zinc-blende ZnS; r2SCANh; cell volume (Z = 4) 156.7 Å³
nickel(II) telluride (P4/nmm); r2SCAN+rVV10; volume of the conventional unit cell 83.28 Å³; number of atoms in the cell 4; volume per atom 20.82 Å³
tetragonal perovskite barium titanate; r2SCAN+rVV10; unit cell volume (Z = 1) 64.00 Å³
Hg2InBi5 (Cm); r2SCAN+rVV10; unit cell volume (Z = 2) 481.3 Å³; volume per atom 30.08 Å³
PtAg (P4/mmm); PBE; unit cell volume (2 atoms) 33.09 Å³
CoPTe (Pbca); SOGGA; volume of the conventional unit cell 385.5 Å³; number of formula units Z 8; volume per atom 16.06 Å³
Ca3Nb2O8 (Cmce); HSE06; volume of the unit cell 792.5 Å³; number of atoms in the cell 52
hydrogen fluoride (Cmc21); r2SCAN; volume of the conventional unit cell 69.84 Å³; number of atoms in the cell 8; volume per atom 8.730 Å³
MgBi2HfO6 (R3); MACE-MPA-0 (machine-learned potential); unit-cell volume (hexagonal axes) 418.5 Å³; number of atoms in the cell 30
LiIr4Al3 (Im-3m); r2SCAN; unit cell volume 208.5 Å³; number of formula units Z 2
Zr5N4 (Cmmm); r2SCAN; volume of the unit cell 482.8 Å³; number of formula units Z 4; volume per atom 13.41 Å³
BaCu (P63/mmc); r2SCAN+rVV10; conventional cell volume (Z = 4) 278.5 Å³
Ti3Si3CN5 (P3m1); PBEsol; unit cell volume (12 atoms) 120.0 Å³
Ti4GaC2 (Cmcm); r2SCAN; unit cell volume 363.7 Å³; number of atoms in the cell 28
NaGaTe2 (P-4m2); PBEsol+D3(BJ); cell volume V 128.9 Å³; number of atoms in the cell 4
zirconium disulfide (R-3m); vdW-DF-C09; unit cell volume (hexagonal axes) 395.4 Å³; number of formula units Z 6
wurtzite InAs (P63mc); PET-MAD-S 1.6 (machine-learned potential); volume of the unit cell 113.7 Å³; number of atoms in the cell 4
WMoS2Se2 (P3m1); GFN1-xTB (tight binding) (remark: doubtful: it relaxed to a cell whose proportions differ from the given one's by over 8%); unit cell volume 218.3 Å³; number of formula units Z 2
Ta2W2Ru (I4/mmm); r2SCAN; unit cell volume (10 atoms) 162.1 Å³
Ge2CO6 (C222); PBE; unit-cell volume (Z = 2) 241.5 Å³
Ba2TiSnO6 (Fm-3m); PBE; unit-cell volume (Z = 4) 555.2 Å³
ε-zinc hydroxide; r2SCAN+rVV10; conventional cell volume 205.6 Å³; number of atoms in the cell 20; volume per atom 10.28 Å³
CuAgZnGeS4 (I-4); r2SCAN; volume of the conventional unit cell (16 atoms) 319.2 Å³; volume per atom 19.95 Å³
ZrPdGe (P-62m); AM05; volume of the unit cell (9 atoms) 151.1 Å³; volume per atom 16.79 Å³